Computed values

Within r2SCAN, a (010)-oriented orthorhombic niobium tungsten boride NbWB3 surface [Cmcm] (W-terminated, with B beneath) is found to have a displacement of surface tungsten atoms away from the middle of the slab of -0.10 Å. a (100)-oriented rock-salt magnesium monosulfide surface [Fm-3m] (MgS-terminated, with MgS beneath) was studied in r2SCAN, where its displacement of surface magnesium atoms away from the middle of the slab equals -0.12 Å and its displacement of surface sulfur atoms away from the middle of the slab equals 0.07 Å. Within r2SCAN, the (010) surface of Ca8In3 [P-1] (ending in half a plane of Ca2In over Ca) is found to have a displacement of surface indium atoms away from the middle of the slab of -0.26 Å. Within r2SCAN, the (101) surface of scheelite-type strontium molybdate(VI) (O-terminated, with O, Mo and O beneath) is found to have a displacement of surface oxygen atoms away from the middle of the slab of -0.12 Å. Within r2SCAN, the (101) surface of Zr2TiAg [P4/mmm] (ending in half a plane of Ti over Zr) is found to have a displacement of surface titanium atoms away from the middle of the slab of -0.22 Å. Within r²SCAN+rVV10, the (100) surface of C4H5LiO2 [C2/c] (ending in H over HC) is found to have a displacement of surface hydrogen atoms away from the middle of the slab of 0.01 Å. a (101)-oriented tetragonal cobalt aluminum germanide Co5Al4Ge surface [P4/mmm] (CoAl-terminated, with CoAl and CoGe beneath) was studied in r2SCAN, where its displacement of surface aluminum atoms away from the middle of the slab equals -0.11 Å and its displacement of surface cobalt atoms away from the middle of the slab equals -0.13 Å. a (11-20)-oriented trigonal silver indium gallium oxide Ag2InGaO4 surface [P-3m1] (Ag2InGaO4-terminated, with Ag2InGaO4 beneath) was studied in r2SCAN, where its displacement of surface silver atoms away from the middle of the slab equals -0.13 Å, its displacement of surface indium atoms away from the middle of the slab equals 0.27 Å and its displacement of surface gallium atoms away from the middle of the slab equals -0.63 Å. Within r2SCAN, the (100) surface of okayamalite (Ca2SiB2O7) (O-terminated, with Ca beneath) is found to have a displacement of surface oxygen atoms away from the middle of the slab of -0.04 Å. Within r²SCAN+rVV10, the (101) surface of La4N2Se3 [C2/c] (ending in N over LaSe) is found to have a displacement of surface nitrogen atoms away from the middle of the slab of -0.56 Å. Within r2SCAN, a (110)-oriented tetragonal rubidium gold oxide RbAuO surface [I4/mmm] (Rb2AuO2-terminated, with 2 Au beneath) is found to have a displacement of surface oxygen atoms away from the middle of the slab of 0.00 Å, a displacement of surface gold atoms away from the middle of the slab of 0.01 Å and a displacement of surface rubidium atoms away from the middle of the slab of 0.06 Å. a (110)-oriented Heusler Fe2VAl surface (Fe2VAl-terminated, with Fe2VAl beneath) was studied in r2SCAN, where its displacement of surface iron atoms away from the middle of the slab equals -0.10 Å, its displacement of surface vanadium atoms away from the middle of the slab equals -0.10 Å and its displacement of surface aluminum atoms away from the middle of the slab equals 0.16 Å. Within r2SCAN, the (110) surface of BaPdSi [P213] (ending in Ba over BaPdSi) is found to have a displacement of surface barium atoms away from the middle of the slab of -0.17 Å. The (100) surface of tetragonal Lu2Ge2O7 (lutetium digermanate) [P41212] (O-terminated, with O, O and LuGeO beneath) was studied in r2SCAN, where its displacement of surface oxygen atoms away from the middle of the slab equals 0.01 Å. Within r²SCAN+rVV10, a (0001)-oriented rhombohedral manganese platinum selenide MnPt3Se8 surface [R-3m] (terminated by 4 Se, with MnPt3 beneath) is found to have a displacement of surface selenium atoms away from the middle of the slab of 0.01 Å. Within r2SCAN, the (0001) surface of Mn5Ge3 [P63/mcm] (ending in half a plane of Mn over Mn3Ge3) is found to have a displacement of surface manganese atoms away from the middle of the slab of 0.20 Å.